DFT results

With r2SCAN meta-GGA, we obtain for YZr2Ga (space group Cmcm) a volume of 24 Å³/atom.